Calculated properties

compound; symmetry; method; Ziman resistivity ρe-ph at T = 77 K (r²SCAN plus SOC correction, if any) [uOhm cm]
LaIrPO; P4/nmm; the Boltzmann equation for a metal (r2SCAN, scaled by Ziman's formula, with PBEsol's spin-orbit correction); 6.64
D022 TaNi3; -; the Boltzmann equation for a metal (r2SCAN, scaled by Ziman's formula, with PBEsol's spin-orbit correction); 1.26